Computed values

1. CaHPO4 (P1), electrons: HSE06 with spin–orbit coupling Seebeck coefficient at 600 K (doping 1e+18 per cm³) -498 μV/K, Seebeck coefficient at 600 K (doping 1e+19 per cm³) -302 μV/K, Seebeck coefficient at 600 K (doping 1e+20 per cm³) -128 μV/K
2. Sr2La2O5 (No. 64), hole transport: HSE06 with spin–orbit coupling Seebeck coefficient at 600 K (doping 1e+18 per cm³) 734 μV/K, Seebeck coefficient at 600 K (doping 1e+19 per cm³) 536 μV/K, Seebeck coefficient at 600 K (doping 1e+20 per cm³) 340 μV/K, Seebeck coefficient at 600 K (doping 1e+21 per cm³) 158 μV/K
3. Cd2Os(CN)6 (No. 162), n-type carriers: r2SCAN with spin–orbit coupling Seebeck coefficient at 600 K (doping 1e+18 per cm³) -562 μV/K, Seebeck coefficient at 600 K (doping 1e+19 per cm³) -367 μV/K, Seebeck coefficient at 600 K (doping 1e+20 per cm³) -195 μV/K, Seebeck coefficient at 600 K (doping 1e+21 per cm³) -110 μV/K
4. Sc2Zr8O19 (No. 115), n-type carriers: HSE06 with spin–orbit coupling Seebeck coefficient at 600 K (doping 1e+18 per cm³) -519 μV/K, Seebeck coefficient at 600 K (doping 1e+19 per cm³) -321 μV/K, Seebeck coefficient at 600 K (doping 1e+20 per cm³) -126 μV/K
5. TlPbI3 (No. 63), hole transport: HSE06 with spin–orbit coupling Seebeck coefficient at 600 K (doping 1e+18 per cm³) 654 μV/K, Seebeck coefficient at 600 K (doping 1e+19 per cm³) 457 μV/K, Seebeck coefficient at 600 K (doping 1e+20 per cm³) 264 μV/K, Seebeck coefficient at 600 K (doping 1e+21 per cm³) 92 μV/K
6. Ge3TeSe2 (No. 11), n-type carriers: r2SCAN with spin–orbit coupling (remark: The undoped crystal's own electrons and holes change the coefficient by 10 μV/K or more up to 10¹⁸ per cm³ at 300 K, up to 10¹⁹ at 600 K and up to 10²⁰ at 900 K, and the second set's often at heavier doping and lower temperature too. Those values hang on the gap, and on giving electrons and holes the same relaxation time. r2SCAN usually makes a gap too narrow. HSE06 gives these bands a gap of 0.42 eV) Seebeck coefficient at 600 K (doping 1e+18 per cm³) -169 μV/K, Seebeck coefficient at 600 K (doping 1e+19 per cm³) -256 μV/K, Seebeck coefficient at 600 K (doping 1e+20 per cm³) -144 μV/K, Seebeck coefficient at 600 K (doping 1e+21 per cm³) -91 μV/K
7. Li14P2O3N6 (No. 147), hole transport: r2SCAN with spin–orbit coupling Seebeck coefficient at 600 K (doping 1e+18 per cm³) 836 μV/K, Seebeck coefficient at 600 K (doping 1e+19 per cm³) 637 μV/K, Seebeck coefficient at 600 K (doping 1e+20 per cm³) 439 μV/K, Seebeck coefficient at 600 K (doping 1e+21 per cm³) 238 μV/K
8. BaCuSF (P4/nmm), holes: r2SCAN with spin–orbit coupling Seebeck coefficient at 600 K (doping 1e+18 per cm³) 710 μV/K, Seebeck coefficient at 600 K (doping 1e+19 per cm³) 511 μV/K, Seebeck coefficient at 600 K (doping 1e+20 per cm³) 313 μV/K, Seebeck coefficient at 600 K (doping 1e+21 per cm³) 120 μV/K
9. Ag2GeF6 (P21/c), electrons: HSE06 with spin–orbit coupling Seebeck coefficient at 600 K (doping 1e+18 per cm³) -493 μV/K, Seebeck coefficient at 600 K (doping 1e+19 per cm³) -298 μV/K, Seebeck coefficient at 600 K (doping 1e+20 per cm³) -124 μV/K
10. natrite (Na2CO3), n-type carriers: HSE06 with spin–orbit coupling Seebeck coefficient at 600 K (doping 1e+18 per cm³) -521 μV/K, Seebeck coefficient at 600 K (doping 1e+19 per cm³) -325 μV/K, Seebeck coefficient at 600 K (doping 1e+20 per cm³) -144 μV/K
11. SrIr2P2 (No. 154), n-type carriers: r2SCAN with spin–orbit coupling (remark: The undoped crystal's own electrons and holes change the coefficient by 10 μV/K or more up to 10¹⁸ per cm³ at 300 K, up to 10²⁰ at 600 K and up to 10²⁰ at 900 K, and the second set's often at heavier doping and lower temperature too. Those values hang on the gap, and on giving electrons and holes the same relaxation time. r2SCAN usually makes a gap too narrow. HSE06 gives these bands a gap of 0.51 eV) Seebeck coefficient at 600 K (doping 1e+18 per cm³) -63 μV/K, Seebeck coefficient at 600 K (doping 1e+19 per cm³) -137 μV/K, Seebeck coefficient at 600 K (doping 1e+20 per cm³) -275 μV/K, Seebeck coefficient at 600 K (doping 1e+21 per cm³) -125 μV/K
12. BiGaO2S (No. 99), n-type carriers: r2SCAN with spin–orbit coupling Seebeck coefficient at 600 K (doping 1e+18 per cm³) -445 μV/K, Seebeck coefficient at 600 K (doping 1e+19 per cm³) -252 μV/K, Seebeck coefficient at 600 K (doping 1e+20 per cm³) -94 μV/K
13. triclinic RuP4, n-type carriers: HSE06 with spin–orbit coupling Seebeck coefficient at 600 K (doping 1e+18 per cm³) -652 μV/K, Seebeck coefficient at 600 K (doping 1e+19 per cm³) -455 μV/K, Seebeck coefficient at 600 K (doping 1e+20 per cm³) -272 μV/K, Seebeck coefficient at 600 K (doping 1e+21 per cm³) -122 μV/K
14. Ca3PN (No. 221), n-type carriers: r2SCAN with spin–orbit coupling Seebeck coefficient at 600 K (doping 1e+18 per cm³) -535 μV/K, Seebeck coefficient at 600 K (doping 1e+19 per cm³) -339 μV/K, Seebeck coefficient at 600 K (doping 1e+20 per cm³) -158 μV/K, Seebeck coefficient at 600 K (doping 1e+21 per cm³) -49 μV/K
15. calcite-type GaBO3 (R-3c), holes: r2SCAN with spin–orbit coupling Seebeck coefficient at 600 K (doping 1e+18 per cm³) 874 μV/K, Seebeck coefficient at 600 K (doping 1e+19 per cm³) 676 μV/K, Seebeck coefficient at 600 K (doping 1e+20 per cm³) 478 μV/K, Seebeck coefficient at 600 K (doping 1e+21 per cm³) 281 μV/K
16. BS2F3 (No. 15), n-type carriers: r2SCAN with spin–orbit coupling Seebeck coefficient at 600 K (doping 1e+18 per cm³) -761 μV/K, Seebeck coefficient at 600 K (doping 1e+19 per cm³) -562 μV/K, Seebeck coefficient at 600 K (doping 1e+20 per cm³) -364 μV/K, Seebeck coefficient at 600 K (doping 1e+21 per cm³) -171 μV/K
17. K2TiHF7 (No. 11), hole transport: r2SCAN with spin–orbit coupling (remark: The holes are so heavy that they may hop rather than move in bands, which the calculation assumes) Seebeck coefficient at 600 K (doping 1e+18 per cm³) 881 μV/K, Seebeck coefficient at 600 K (doping 1e+19 per cm³) 683 μV/K, Seebeck coefficient at 600 K (doping 1e+20 per cm³) 484 μV/K, Seebeck coefficient at 600 K (doping 1e+21 per cm³) 284 μV/K
18. Cu4Mo5O17 (No. 2), n-type carriers: r2SCAN with spin–orbit coupling (remark: The undoped crystal's own electrons and holes change the coefficient by 10 μV/K or more up to 10¹⁸ per cm³ at 600 K and up to 10¹⁹ at 900 K, and the second set's often at heavier doping and lower temperature too. Those values hang on the gap, and on giving electrons and holes the same relaxation time. r2SCAN usually makes a gap too narrow. HSE06 gives these bands a gap of 1.66 eV; The electrons are so heavy that they may hop rather than move in bands, which the calculation assumes) Seebeck coefficient at 600 K (doping 1e+18 per cm³) -666 μV/K, Seebeck coefficient at 600 K (doping 1e+19 per cm³) -535 μV/K, Seebeck coefficient at 600 K (doping 1e+20 per cm³) -338 μV/K, Seebeck coefficient at 600 K (doping 1e+21 per cm³) -146 μV/K
19. ZrBr (No. 166), hole transport: HSE06 with spin–orbit coupling Seebeck coefficient at 600 K (doping 1e+18 per cm³) 15 μV/K, Seebeck coefficient at 600 K (doping 1e+19 per cm³) 24 μV/K, Seebeck coefficient at 600 K (doping 1e+20 per cm³) 88 μV/K, Seebeck coefficient at 600 K (doping 1e+21 per cm³) 30 μV/K
20. Y6NiBr10 (No. 2), hole transport: HSE06 with spin–orbit coupling Seebeck coefficient at 600 K (doping 1e+18 per cm³) 659 μV/K, Seebeck coefficient at 600 K (doping 1e+19 per cm³) 469 μV/K, Seebeck coefficient at 600 K (doping 1e+20 per cm³) 273 μV/K, Seebeck coefficient at 600 K (doping 1e+21 per cm³) 91 μV/K
21. AuGaO2 (R-3m), electrons: r2SCAN with spin–orbit coupling (remark: The undoped crystal's own electrons and holes change the coefficient by 10 μV/K or more up to 10¹⁸ per cm³ at 300 K, up to 10¹⁹ at 600 K and up to 10²⁰ at 900 K, and the second set's often at heavier doping and lower temperature too. Those values, of which some even have their sign reversed, hang on the gap, and on giving electrons and holes the same relaxation time. r2SCAN usually makes a gap too narrow. HSE06 gives these bands a gap of 0.94 eV) Seebeck coefficient at 600 K (doping 1e+18 per cm³) 52 μV/K, Seebeck coefficient at 600 K (doping 1e+19 per cm³) -57 μV/K, Seebeck coefficient at 600 K (doping 1e+20 per cm³) -112 μV/K
22. K4SiO4 (No. 14), hole transport: r2SCAN with spin–orbit coupling (remark: The holes are so heavy that they may hop rather than move in bands, which the calculation assumes) Seebeck coefficient at 600 K (doping 1e+18 per cm³) 824 μV/K, Seebeck coefficient at 600 K (doping 1e+19 per cm³) 626 μV/K, Seebeck coefficient at 600 K (doping 1e+20 per cm³) 427 μV/K, Seebeck coefficient at 600 K (doping 1e+21 per cm³) 227 μV/K
23. BaYCuSeS2 (Cmcm), holes: r2SCAN with spin–orbit coupling Seebeck coefficient at 600 K (doping 1e+18 per cm³) 640 μV/K, Seebeck coefficient at 600 K (doping 1e+19 per cm³) 443 μV/K, Seebeck coefficient at 600 K (doping 1e+20 per cm³) 257 μV/K, Seebeck coefficient at 600 K (doping 1e+21 per cm³) 104 μV/K
24. marcasite-type FeP2, n-type carriers: r2SCAN with spin–orbit coupling (remark: The undoped crystal's own electrons and holes change the coefficient by 10 μV/K or more up to 10¹⁸ per cm³ at 600 K and up to 10²⁰ at 900 K, and the second set's often at heavier doping and lower temperature too. Those values hang on the gap, and on giving electrons and holes the same relaxation time. r2SCAN usually makes a gap too narrow. HSE06 gives these bands a gap of 1.54 eV) Seebeck coefficient at 600 K (doping 1e+18 per cm³) -443 μV/K, Seebeck coefficient at 600 K (doping 1e+19 per cm³) -485 μV/K, Seebeck coefficient at 600 K (doping 1e+20 per cm³) -296 μV/K, Seebeck coefficient at 600 K (doping 1e+21 per cm³) -128 μV/K